Simulation summary

Within r2SCAN, rhombohedral Cu1 Ir1 Sr1 Zn1 (R3m) is found to have a lowest q = 0 optical phonon frequency ν_opt (minus sign if imaginary) of 62.63 cm^-1.
Within phonons at Γ and the response to a field (r²SCAN), rhombohedral Mg4 Sb2 Te1 (R-3m) (temperature: 300, bands: hse06, carriers: electrons, doping: 19) is found to have a static dielectric constant ε_s (AMSET input) of 33.7 and a polar phonon effective energy ħω_eff of 23 meV.
Ca3Mn2Ir2O12 (P1) was studied in r²SCAN+U, where its volume per atom equals 11.3 A^3/atom.
triclinic Ag2 Cl6 Li1 Mn1 (P1) was studied in r²SCAN+U, where its electric field gradient (EFG) V_zz at lithium nuclei equals -0.036 ×10²¹ V/m², its Li-site field-gradient asymmetry parameter equals 0.96, its Li NQCC (absolute value) equals 0.035 MHz, its highest Li NQR frequency equals 0.020 MHz, its electric field gradient (EFG) V_zz at manganese nuclei equals 3.28 ×10²¹ V/m² and its Mn-site field-gradient asymmetry parameter equals 0.41.
Within LDA, rhombohedral Bi1 F6 Ru1 (R-3) is found to have a magnetic moment of 0.12 μB per atom.
scandium monosilicide on an AlGaN2(000-1) substrate was studied in r2SCAN, where its interfacial energy σ equals -0.74 J m⁻².
monoclinic ordered ZnGeSb1.5P0.5 (C2) was studied in r2SCAN, where its E_f equals -0.08 eV atom⁻¹.
Within HSE06, orthorhombic C1 Ge2 Si1 Sn4 (Amm2) (+1.6% strain along [100], no Poisson relaxation) is found to have a theoretical energy band gap of 0.00 eV.
orthorhombic Au1 Cs1 Te1 (Pmma) was studied in r²SCAN+rVV10, where its single-axis rms displacement u_rms (Cs, 0 K) equals 0.052 Å, its single-axis rms displacement u_rms (Au, 0 K) equals 0.044 Å and its single-axis rms displacement u_rms (Te, 0 K) equals 0.046 Å.
cubic Ba1 Cr1 Nb1 O6 Sr1 (F-43m) (spin-restricted) was studied in r2SCAN, where its ΔE vs. ferromagnetic start equals 2134 meV per Cr atom.
GeB3 (Imma) was studied in r2SCAN, where its linear strain along a (%) per 1% increase in volume equals 0.39, its percent change in lattice parameter b per 1% change in volume equals 0.31 and its per cent change in c-axis length for a unit-cell volume change of 1 per cent equals 0.30.
CsRb4CuO2Se (P4/mmm) was studied in r²SCAN+rVV10, where its energy above the hull (EAH) equals 5 meV/atom, its E_coh equals 3.06 eV atom⁻¹ and its mass per unit volume equals 3.80 g/cm3.
Within PBE0, a nearest-neighbor Al_Ga–N_O pair in monoclinic InGaZnO4 (IGZO) (P2/m) (alloy in an ordered configuration) (remark: Al_Ga–N_O(+4) has rearranged away from the named sites; Al_Ga–N_O(+4) may not be converged) is found to have a (4+/2+) thermodynamic transition level above the valence band edge of 1.45 eV.
Within r2SCAN, orthorhombic Co1 Ge1 Ho1 (Pnma) is found to have a bulk modulus B_0 of 86 GPa.
Within r²SCAN+rVV10, the (1 0 1) chalcopyrite zinc tin phosphide surface (I-42d) is found to have a surface formation energy of 0.94 J m⁻².
Within r2SCAN, monoclinic Ag3 Al2 Cu3 (P2_1/m) (superlattice period 2 + 2) is found to have an E_f of -0.05 eV atom⁻¹.
Within r2SCAN, hexagonal Ag1 O4 Rb1 Se1 (P6_3) is found to have an electric field gradient (EFG) V_zz at rubidium nuclei of -4.59 ×10²¹ V/m², a Rb-site field-gradient asymmetry parameter of 0.00, a Rb NQCC (absolute value) of 14.8 MHz, a highest Rb NQR frequency of 7.41 MHz, an electric field gradient (EFG) V_zz at silver nuclei of 9.32 ×10²¹ V/m² and an Ag-site field-gradient asymmetry parameter of 0.00.
Within PET-OMat-S (machine-learned potential), rhombohedral ordered Mn3Si1.5Ge0.5 (R3m) is found to have a bulk modulus B_0 of 147 GPa.
Within HSE06+SOC, CB electrons in B20 cobalt monosilicide (P2_13) is found to have a S (300 K, doping 1e+18 cm⁻³) of -2 μV K⁻¹, a S (300 K, doping 1e+19 cm⁻³) of -5 μV K⁻¹, a S (300 K, doping 1e+20 cm⁻³) of -35 μV K⁻¹ and a S (300 K, doping 1e+21 cm⁻³) of -34 μV K⁻¹.
the (0 0 1) monoclinic Re1 S6 Ta2 surface (Cm) was studied in r²SCAN+rVV10, where its surface formation energy equals 0.20 J m⁻².
LaSH (P-6m2) was studied in r2SCAN, where its theoretical E_g^dir equals 2.901 eV.
Within PBEsol+DMFT, trigonal Co3 Ge3 Pd2 (P3m1) is found to have a largest local d moment surviving at long times in the paramagnet of 0.685 μB, a max. instantaneous d moment of 1.550 μB and a ratio of the quasiparticle effective mass to the band mass of 1.998.
Tm4(Te4O10)(SO4)4 (P-1) was studied in r²SCAN shifted to the HSE06 gap, where its RI at 589 nm (vibration direction 30° from b) equals 1.75, its principal refractive index at 589 nm (18° from a) equals 1.81 and its principal index of refraction at λ = 589 nm with vibration direction 11° from c equals 1.85.
Within r2SCAN, Ag4Au3Ga (Immm) is found to have a resistivity × MFP, worst axis of 11.6 ×10⁻¹⁶ Ω m².
Within HSE06+SOC, hole carriers in tetragonal Ag1 F1 Se1 Sn1 (P4/nmm) is found to have a S (900 K, doping 1e+18 cm⁻³) of 733 μV K⁻¹, a S (900 K, doping 1e+19 cm⁻³) of 535 μV K⁻¹, a S (900 K, doping 1e+20 cm⁻³) of 337 μV K⁻¹ and a S (900 K, doping 1e+21 cm⁻³) of 139 μV K⁻¹.
CaIrCu (Imma) was studied in r2SCAN, where its resistivity × MFP, worst axis equals 21.9 ×10⁻¹⁶ Ω m² and its transport spin polarization P_t equals 5 %.
Within r2SCAN, monoclinic Ga1 Mn1 Pd3 (C2/c) is found to have a magnetic moment of 0.00 μB per atom.
hexagonal Br9 Mo2 Rb3 (P6_3/mmc) was studied in r²SCAN+U+rVV10, where its energy above the hull (EAH) equals 0.0 meV/atom and its mass per unit volume equals 4.34 g/cm3.
CB electrons in monoclinic Al2 O7 Si2 (C2/m) was studied in r²SCAN+SOC, where its S (900 K, doping 1e+18 cm⁻³) equals -527 μV K⁻¹, its S (900 K, doping 1e+19 cm⁻³) equals -331 μV K⁻¹ and its S (900 K, doping 1e+20 cm⁻³) equals -150 μV K⁻¹.
Within r²SCAN+U+rVV10, monoclinic Br2 Cl4 Co1 K2 (C2/m) is found to have a n(Cl 3p) per atom summed over filled states of 5.5 and a mean energy of the filled chlorine 3p states measured from the Fermi level of -2.08 eV.
Within PBEsol+DMFT, CoNi3Cu4 (P4mm) is found to have a largest local d moment surviving at long times in the paramagnet of 1.372 μB and a max. instantaneous d moment of 1.755 μB.
Within GW (G0W0 from PBEsol), cubic Au2 Ga1 Mg1 (Fm-3m) ((001) in-plane biaxial strain of +2.4%) is found to have a theoretical energy band gap of 0.00 eV.